- silicon-doped BP with a dopant concentration of 10^19.6 cm⁻³, annealed at 700 °C after growth at 1100 °C, an anion share of 0 and a hydrogen partial pressure of 10^−1 bar: HSE (25% exact exchange, 33% in cubic BN) acceptor ionization energy 0.0895 eV
- 4H-SiC sample with 10^17 beryllium impurity atoms per cubic centimeter, grown at an anion share of 1 and a temperature of 1700 °C: VASP (PBEsol) acceptor ionization energy 0.293 eV, dopant chemical potential relative to saturation -0.172 eV
- GaAs, doped with 10^17 cm⁻³ Zn, grown at 700 °C with anion share 0.4: HSE (33% exact exchange) with PBEsol spin-orbit shift acceptor ionization energy 0.0236 eV
- Cu2O, doped with 10^18 cm⁻³ Li, grown at 1010 °C with anion share 0 and 10^−1 bar of hydrogen, annealed at 400 °C: our DFT code (r2SCAN) (remark: hydrogen from H2 or its compound with the anion, whichever gives it the lower chemical potential) acceptor ionization energy 0.145 eV, log₁₀ of the concentration of compensating charges in cm⁻³ 16.87
- 4H polytype of SiC containing 10^16.7 Mg dopant atoms/cm³ after growth at 1550 °C in a 10^−1 bar hydrogen ambient with anion share 1: VASP (PBEsol) (remark: hydrogen from H2 or its compound with the anion, whichever gives it the lower chemical potential) acceptor ionization energy 0.303 eV, dopant chemical potential relative to saturation 0.581 eV
- Mg-doped CuAlO2 (10^19.3 cm⁻³) grown at 1060 °C with an anion share of 1 and a Cu share of 0: HSE06 defect energies with PBEsol corrections acceptor ionization energy 0.541 eV, log₁₀ of the concentration of compensating charges in cm⁻³ 13.39, log₁₀ of the solubility C_sol in cm⁻³ 19.63, dopant chemical potential relative to saturation -0.0990 eV
- 4H polytype of SiC containing 10^16.7 Zn dopant atoms/cm³ after growth at 1550 °C in a 10^−1 bar hydrogen ambient with anion share 1: VASP (PBEsol) (remark: hydrogen from H2 or its compound with the anion, whichever gives it the lower chemical potential) acceptor ionization energy 0.367 eV, dopant chemical potential relative to saturation 0.660 eV
- Ga-doped Si with a doping level of 10^19.3 cm⁻³ and a growth temperature of 950 °C: HSE (25% exact exchange in Si, 33% in Ge) acceptor ionization energy 0.0513 eV
- magnesium-doped CuScO2 with a dopant concentration of 10^19.98 cm⁻³, annealed at 350 °C after growth at 350 °C, an anion share of 0.7, a copper share of 1 and a hydrogen partial pressure of 10^−0.5 bar: VASP (PBEsol with hybrid band edges) (remark: hydrogen from H2 or its compound with the anion, whichever gives it the lower chemical potential) acceptor ionization energy 0.256 eV
- magnesium-doped c-GaN with a doping level of 10^16.5 cm⁻³, grown in 10^−1 bar of hydrogen at 1400 °C (anion share 1) and post-annealed at 900 °C: VASP (PBEsol with hybrid band edges) (remark: hydrogen from H2 or its compound with the anion, whichever gives it the lower chemical potential) acceptor ionization energy 0.127 eV
- Mg/In co-doped cubic GaN (10^15 cm⁻³ Mg, 10^19 cm⁻³ In) annealed at 1020 °C after growth at 1020 °C, anion share 1 and a hydrogen pressure of 10^0 bar: HSE (33% exact exchange) (remark: hydrogen from H2 or its compound with the anion, whichever gives it the lower chemical potential) acceptor ionization energy 0.351 eV
- cadmium-doped GaN with a dopant concentration of 10^15.5 cm⁻³, annealed at 800 °C after growth at 800 °C, an anion share of 1 and a hydrogen partial pressure of 10^0 bar: VASP (PBEsol with hybrid band edges) (remark: hydrogen from H2 or its compound with the anion, whichever gives it the lower chemical potential) acceptor ionization energy 1.04 eV
- solid solution of 20 mol% WS2 in MoS2, Ti-doped at a level of 10^17.5 cm⁻³, after growth at 1025 °C with anion share 0.7: our DFT code (r2SCAN) acceptor ionization energy 0.218 eV, log₁₀ of the solubility C_sol in cm⁻³ 19.03, dopant chemical potential relative to saturation -0.479 eV
- MoS2 grown at 1100 °C (anion share 0.76) with Ti at a doping level of 10^19.8 cm⁻³: VASP (PBEsol) acceptor ionization energy 0.215 eV, log₁₀ of the solubility C_sol in cm⁻³ 19.72, dopant chemical potential relative to saturation 0.0410 eV
- silicon–germanium with 30% germanium content, doped with gallium to 10^19.6 atoms/cm³ and phosphorus to 10^16 atoms/cm³ and annealed at 625 °C following growth at 900 °C in a hydrogen ambient of 10^0 bar: HSE (25% exact exchange in Si, 33% in Ge) acceptor ionization energy 0.0389 eV
- CuGaO2, doped with 10^20.7 cm⁻³ Mg, grown at 1100 °C with anion share 1 and copper share 0.5 and 10^−2 bar of hydrogen, annealed at 400 °C: VASP (PBEsol with hybrid band edges) (remark: hydrogen from H2 or its compound with the anion, whichever gives it the lower chemical potential) acceptor ionization energy 0.452 eV
- InAs with 47% GaAs, doped with 10^17.98 cm⁻³ Zn, grown at 720 °C with anion share 0.57: HSE (33% exact exchange) with PBEsol spin-orbit shift acceptor ionization energy 0.0198 eV
- C-doped GaP (10^17 cm⁻³) grown at 950 °C with an anion share of 0: HSE (33% exact exchange) defect calculations acceptor ionization energy 0.0393 eV
- WSe2, doped with 10^18.5 cm⁻³ Ti, grown at 650 °C with anion share 0.3: VASP (PBEsol) acceptor ionization energy 0.195 eV, log₁₀ of the solubility C_sol in cm⁻³ 18.79, dopant chemical potential relative to saturation -0.0850 eV
- MoSe2 grown at 1100 °C (anion share 0.8) with Nb at a doping level of 10^20.6 cm⁻³: HSE06 with charged-cell correction acceptor ionization energy 0.151 eV
- solid solution of 10 mol% MoS2 in WS2, Nb-doped at a level of 10^20.55 cm⁻³, grown under hydrogen (10^−2 bar, 800 °C, anion share 0.85) and thermally annealed at 500 °C: HSE06 with charged-cell correction (remark: hydrogen from H2 or its compound with the anion, whichever gives it the lower chemical potential) acceptor ionization energy 0.176 eV
- solid solution of 2 mol% GaN in AlN, Mg-doped at a level of 10^15.2 cm⁻³, grown under hydrogen (10^0 bar, 1250 °C, anion share 1) and thermally annealed at 1250 °C: HSE (33% exact exchange) (remark: hydrogen from H2 or its compound with the anion, whichever gives it the lower chemical potential) acceptor ionization energy 0.900 eV
- zinc-doped AlSb with a dopant concentration of 10^18.8 cm⁻³, annealed at 400 °C after growth at 800 °C, an anion share of 0.9 and a hydrogen partial pressure of 10^−1 bar: HSE (33% exact exchange) with PBEsol spin-orbit shift acceptor ionization energy 0.0337 eV
- CuGaSe2, doped with 10^19 cm⁻³ P, grown at 850 °C with anion share 1 and copper share 1 and 10^0 bar of hydrogen: VASP (PBEsol with hybrid band edges) acceptor ionization energy 0.0408 eV, log₁₀ of the concentration of compensating charges in cm⁻³ 20.38, dopant chemical potential relative to saturation -0.197 eV